First-principles data

Calculations on Ba₂Ca₄Bi₃F₂ (I4/mmm) with r2SCAN+rVV10 yield an elastic constant (C11) of 74.1 GPa, an elastic constant (C12) of 31.3 GPa, an elastic constant (C13) of 19.5 GPa, an elastic constant (C33) of 71.6 GPa, an elastic constant (C44) of 21.9 GPa and an elastic constant (C66) of 42.3 GPa.